crystal, symmetry, case, method, remark, result
Pb₂ZnSnTe₄, R3̄m, -, LDA, -, electronic DOS in a window of about ±0.2 eV centered on the Fermi energy 0.113 states/eV per atom; G_VRH 15.16 GPa; Young's modulus E in the Hill approximation 41.45 GPa; second-order elastic constant C11 67.08 GPa; second-order elastic constant C12 46.26 GPa; second-order elastic constant C13 41.88 GPa
Mn₂CoZn, P4mm, -, PBEsol, doubtful: two programs disagree under PBEsol, lowest zone-center optical phonon frequency (negative if imaginary) 167.1 1/cm
Sc₃GaO₆, P3̄m1, at the lattice parameters of Sc₃InO₆, G0W0+BSE, -, RI at 589 nm (incl. excitons) 2.090
Sr₂MgAs₂, Cmc2₁, -, r2SCAN, -, average electronic part of the relative permittivity 7.421; static refractive index n(0) averaged over directions 2.724
α-BiBr, C2/m, temperature: 300 K, r²SCAN+rVV10, -, phonon frequency at 50% of cumulative κ_lat (grain size 100 nm) 32 1/cm; phonon frequency at 90% of cumulative κ_lat (grain size 100 nm) 104 1/cm
ScPd₃(100) [Pm3̄m] grown on WC(101̄0) [P6̄m2], -, -, r²SCAN+rVV10, -, work of separation per unit area 4.43 J/m²; shortest film–substrate distance 2.19 Å; contact potential Vc -1.39 eV
MgZnTe₂, I4̄2d, -, r2SCAN, -, ΔEf -0.8 eV/atom
NaBa₂Fe₂N₃, C2/c, -, PET-OMat-S (machine-learned potential), -, ΔEf -0.4 eV/atom
Li3TaO4, P2/c, -, r2SCAN, -, net magnetic moment μ 0.0 μB per atom
Ta₂IrAl₃, P6₃/mmc, -, r2SCAN, -, ΔEf -0.7 eV/atom
TaRhP, Pnma, -, r2SCAN, -, stiffness matrix element C11 308 GPa; stiffness matrix element C12 242 GPa; stiffness matrix element C13 194 GPa; stiffness matrix element C22 343 GPa; stiffness matrix element C23 200 GPa; stiffness matrix element C33 415 GPa
30.7In₂O₃–35.3HfO₂–24.8SnO₂–9.2WO₃ glass (mol%), -, -, r²SCAN+rVV10, a learned potential made the glass, mass density 7.48 g/cm3
Sr₆TiO₈, Fm3̄m, "Al atom occupying a Ti lattice site, at the allowed chemical potentials that minimize its formation energy", r²SCAN with HSE06 band edges, further charges may be stable, defect formation energy at the valence band maximum (q = 0) 1.65 eV; defect formation energy at the valence band maximum (q = -1) 2.98 eV
lithium niobate-type ZnGeO₃ (112̄0) surface, -, "outermost layer O, subsurface O and O", r2SCAN, -, offset of occupied surface levels above the VB edge 0.99 eV; tensile surface stress τ averaged over in-plane directions 2.8 N/m
SrMgAu₁₀, Pmmm, -, r2SCAN, -, real part of the dielectric constant at a wavelength of 633 nm -8.4; imaginary dielectric function ε2(633 nm) 12
TaNb₂Ru, F4̄3m, -, r2SCAN, -, unscreened free-carrier plasma energy ħω_p 5.78 eV; lowest bulk plasmon energy 11.04 eV; quasi-static Q_LSPR (−ε1/ε2) at 633 nm 0.26; αs (opaque sample) 32 %; T_vis of a 10 nm film 15 %; mean imaginary dielectric constant ε₂ due to interband transitions at wavelengths of 800 to 2500 nm 63
NaPr2OsO6, P21/c, "(11-3) surface, ending in O over 2 O", r2SCAN, 4f levels left out, calculated band gap energy at the crystal face 0.76 eV
YPd₂, Cmcm, -, r2SCAN, -, principal component of the electric field gradient at the yttrium site 1.95 ×10²¹ V/m²; EFG asymmetry parameter η at the Y site 0.40
3C-SiC, -, P-H pair (P(Si)–Hᵢ), r2SCAN, -, metastable (1+/2+) defect level above the top of the valence band 1.29 eV; metastable (0/1+) defect level above the top of the valence band 0.54 eV
K₆CdTe₄, P6₃mc, -, HSE06, -, ion-clamped dielectric constant 3.91; refractive index (RI) 1.98; optical anisotropy Δn 0.038; reflectivity below the band gap 0.108; electronic polarizability 50.8 Å³ per formula unit
Sr₂CoSbO₆, I4/mmm, -, r²SCAN+U, -, principal component of the electric field gradient at the strontium site -1.14 ×10²¹ V/m²; EFG asymmetry parameter η at the Sr site 0.00; Sr NQCC (absolute value) 8.41 MHz; frequency of the uppermost Sr NQR line 1.40 MHz; principal component of the electric field gradient at the cobalt site 14.2 ×10²¹ V/m²; EFG asymmetry parameter η at the Co site 0.00
Ba₂Bi₂O₇, Imma, "Bi vacancy, crystallographic site 4d, (x, y, z) = (0.25, 0.25, 0.75)", r²SCAN with HSE06 band edges, further charges may be stable, (2+/3+) defect level above the top of the valence band 1.33 eV; (2+/3+) defect level below the bottom of the conduction band 0.10 eV; (1+/2+) defect level above the top of the valence band 1.42 eV; (1+/2+) defect level below the bottom of the conduction band 0.01 eV
TmZr₂Pt₂AgSn₃, P3m1, carriers: holes, "full matrix elements in PBEsol, on HSE06's bands", -, μh from full matrix elements 110 cm2/V·s
SrMgAu₂, R3̄m, -, r2SCAN, -, mean Bader atomic volume of strontium 20.4 Å^3; mean Bader atomic volume of magnesium 7.7 Å^3; mean Bader atomic volume of gold 35.5 Å^3
MgZn₃O₄, Cm, "Al atom occupying a Zn lattice site, on the 2a site, fractional coordinates 0.75, 0, 0.41", DD-RSH-CAM, -, (0/1+) defect level above the top of the valence band 4.68 eV; (0/1+) defect level below the bottom of the conduction band 0.05 eV
Zr, R3̄m, -, r2SCAN, -, stiffness matrix element C11 143 GPa; stiffness matrix element C12 71.4 GPa; stiffness matrix element C13 59.9 GPa; stiffness matrix element C33 167 GPa; stiffness matrix element C44 28.7 GPa; stiffness matrix element C14 1.6 GPa
SrBiAsO₆, P312, -, r²SCAN+D3(BJ), without LO-TO splitting, highest-frequency Γ mode without LO–TO splitting 668 1/cm
Ga5Al3As8, R3m, R3m order with 12% unlike pairs, HSE06, -, calculated direct band gap 1.737 eV; ΔE relative to the R3m ordered structure (38% unlike pairs) -1.206 meV per atom
gittinsite (CaZrSi₂O₇), -, Tm atom occupying a Ca lattice site, r²SCAN with HSE06 band edges, further charges may be stable; 4f levels left out, (0/1+) defect level above the top of the valence band 5.10 eV; (0/1+) defect level below the bottom of the conduction band 1.50 eV
NiRhSn2, Pmc21, -, r2SCAN, -, principal component of the electric field gradient at the nickel site 0.92 ×10²¹ V/m²; EFG asymmetry parameter η at the Ni site 0.24; Ni NQCC (absolute value) 3.61 MHz; frequency of the uppermost Ni NQR line 1.82 MHz; principal component of the electric field gradient at the rhodium site -4.99 ×10²¹ V/m²; EFG asymmetry parameter η at the Rh site 0.55
Rh2NiCuAl4, Amm2, at 10 GPa, PBEsol, -, mean atomic volume 12 Å^3/atom
RbSrTiBr₆, Cc, -, r²SCAN+U+rVV10, -, conduction-band density-of-states effective mass 7.3 m_0; Nc at 300 K 5e+20 per cm³; energy separation to the next conduction band of the same spin 0.00 eV; energy separation to the opposite-spin conduction band minimum 0.67 eV; mh 11 m_0; effective hole mass for density of states calculations 4.6 m_0